Calculated properties

Formula & Symmetry & Functional & Density ρ [g/cm3] & E_hull (compound itself excluded from the hull) [meV atom⁻¹] & Cohesive energy [eV per atom] & Density of states at the Fermi level [per eV per atom] \\
\hline
Nb4TiTe2S6 & #2 & DFT-r2SCAN & 5.57 & 146 & 5.16 & 0.40 \\